When InSiHSe4 (P21) (element: Se) is calculated with r2SCAN, with a core hole, the average Se 3d5/2 binding energy (core-hole method) is 53.89 eV and the range of Se 3d5/2 core-level binding energies across sites is 2.28 eV.